Calculated properties

Task: estimate the r2SCAN result for orthorhombic Ag3Pd3InSb (space group Imm2).
Answer: distance from Pd to its farthest first-shell neighbor 3.394 angstrom